{"formula": "Am₃O₃S", "sg": "R3̄, #148", "xc": "DFT-r2SCAN", "energy above the convex hull [meV per atom]": 39, "cohesive energy [eV/atom]": 5.52, "density of states at the Fermi energy [per eV per atom]": 0.85, "bare Sommerfeld coefficient [mJ/(mol K²)]": 14.00, "theoretical density [g/cc]": 9.86, "DFT+SOC formation energy [eV/atom]": -2.955}